DFT results

Task: estimate the DFT (r2SCAN) result for W on InAs(110).
Answer: interface energy 1.91 J/m²

Task: estimate the DFT (r2SCAN) result for Nb4SnB3 (P63/mmc).
Answer: elastic constant (C11) 339 GPa, elastic constant (C12) 98.5 GPa, elastic constant (C13) 136 GPa, elastic constant (C33) 325 GPa and elastic constant (C44) 143 GPa

Task: estimate the DFT (PBEsol) result for Mo2VZrN4 (P2/m, No. 10) (P2/m-type order, 67% pairs of dissimilar atoms).
Answer: density of states within about 0.4 eV of the Fermi level 0.437 states/eV per atom and energy relative to the P2/m order with 44% unlike pairs -7.023 meV/atom

Q: What does PET-OMAD-S (machine-learned potential) give for Zn2AuMgSe4 (I-42m, No. 121) ((001) in-plane biaxial strain of +2.4%, no out-of-plane cell relaxation)?
A: The energy relative to the unstrained cell is 9.299 meV/atom and the mean in-plane stress, positive in tension is 2.489 GPa.

Q: What does DFT (r2SCAN) give for GaZr2Ge3 (Amm2, No. 38)?
A: The nearest neighbours (Ge–Ge) is 2.63 Å, the nearest neighbours (Ga–Ge) is 2.69 Å and the nearest neighbours (Zr–Ge) is 2.76 Å.

Task: estimate the DFT (r2SCAN) result for SrBa3F8 (112) (I4/mmm, No. 139) (outermost layer F, subsurface 3 F).
Answer: filled surface states above valence top 0.25 eV and tensile surface stress averaged over directions 0.9 N/m

Q: What does r2SCAN+rVV10 give for Rb3SbSe4 (Pnma)?
A: The mean electron mass is 0.57 electron masses.

Q: What does DFT (r2SCAN) give for ZnPt3Sr2 (P63/mmc, No. 194)?
A: The elastic constant (C11) is 173 GPa, the elastic constant (C12) is 69.3 GPa, the elastic constant (C13) is 71.9 GPa, the elastic constant (C33) is 171 GPa and the elastic constant (C44) is 28.0 GPa.